Calculated properties

Calculations on Li4Au2PbSn [P-4m2, #115] with r2SCAN meta-GGA yield a formation energy relative to the convex hull of 0.0 meV atom⁻¹, a cohesive energy (E_coh) of 2.90 eV atom⁻¹, a DOS(EF) of 0.25 per eV per atom, a bare linear specific-heat coefficient γb of 4.80 mJ/(mol K²), a mass per unit volume of 8.78 g/cm3 and a ΔEf with SOC of -0.506 eV atom⁻¹.
Calculations on NiVO4 [P2/c] (on the lattice of FeVO4) with PBEsol+DMFT yield a γ of 38.424 mJ/(mol K²).
With PBEsol+DMFT, we obtain for a (100)-oriented film of VRh8 (thickness ≈ 8 Å, indexed as {110} in the underlying cubic cell, Ir substituted for the outermost Rh) a γ of 25.443 mJ/(mol K²).
Calculations on La2AsSe [I4_1/amd, #141] with r2SCAN+rVV10 yield a formation energy relative to the convex hull of 0.0 meV atom⁻¹, a cohesive energy (E_coh) of 5.66 eV atom⁻¹, a DOS(EF) of 0.38 per eV per atom, a bare linear specific-heat coefficient γb of 3.56 mJ/(mol K²) and a mass per unit volume of 6.23 g/cm3.
With r2SCAN meta-GGA, we obtain for Zr2Fe2Ir2GaAl [P-4m2, #115] a formation energy relative to the convex hull of 146 meV atom⁻¹, a cohesive energy (E_coh) of 5.76 eV atom⁻¹, a DOS(EF) of 0.36 per eV per atom, a bare linear specific-heat coefficient γb of 6.80 mJ/(mol K²), a mass per unit volume of 10.43 g/cm3 and a ΔEf with SOC of -0.581 eV atom⁻¹.
Calculations on TaRhGe [F-43m, #216] with r2SCAN meta-GGA yield a vibrational entropy S_vib at T = 50 K of 6.3 J/(mol K), a vibrational entropy S_vib at T = 100 K of 27.0 J/(mol K), a vibrational entropy S_vib at T = 200 K of 65.7 J/(mol K), a vibrational entropy S_vib at T = 298 K of 92.7 J/(mol K), a vibrational entropy S_vib at T = 600 K of 143.1 J/(mol K) and a vibrational entropy S_vib at T = 1000 K of 180.9 J/(mol K).
With r2SCAN+rVV10, harmonic, at constant volume, we obtain for Ag2InAlSe4 [I-4, #82] a constant-volume heat capacity at 298 K (r2SCAN, harmonic approximation) of 188.0 J/(mol K).
With r2SCAN+rVV10, we obtain for Sr4NTe2 [I4/mmm, #139] a formation energy relative to the convex hull of 102 meV atom⁻¹, a cohesive energy (E_coh) of 3.90 eV atom⁻¹, a DOS(EF) of 0.40 per eV per atom, a bare linear specific-heat coefficient γb of 6.65 mJ/(mol K²), a mass per unit volume of 4.77 g/cm3 and a ΔEf with SOC of -1.379 eV atom⁻¹.
Calculations on Ra2YbWO6 [Fm-3m, #225] with r2SCAN+U yield a formation energy relative to the convex hull of 6 meV atom⁻¹, a DOS(EF) of 0.40 per eV per atom, a bare linear specific-heat coefficient γb of 9.5 mJ/(mol K²) and a mass per unit volume of 9.86 g/cm3.
With r2SCAN meta-GGA, we obtain for NbFe2Ni8 [C2/m, #12] a formation energy relative to the convex hull of 78 meV atom⁻¹, a cohesive energy (E_coh) of 4.92 eV atom⁻¹, a DOS(EF) of 0.82 per eV per atom, a bare linear specific-heat coefficient γb of 21.3 mJ/(mol K²) and a mass per unit volume of 8.95 g/cm3.
In experiments on GaAs (zincblende, F-43m), the heat capacity is 50.6 J/(mol K) (300 K). With r2SCAN meta-GGA, we obtain for SC16 GaAs [Pa-3] a heat capacity at constant volume (50 K) of 14.4 J/(mol K), a heat capacity at constant volume (100 K) of 30.8 J/(mol K), a heat capacity at constant volume (200 K) of 43.4 J/(mol K), a heat capacity at constant volume (298 K) of 46.8 J/(mol K), a heat capacity at constant volume (600 K) of 49.0 J/(mol K) and a heat capacity at constant volume (1000 K) of 49.6 J/(mol K).
Calculations on Ta2WMoCo8 [P3m1, #156] with PBEsol+DMFT yield a γ of 76.09 mJ/(mol K²).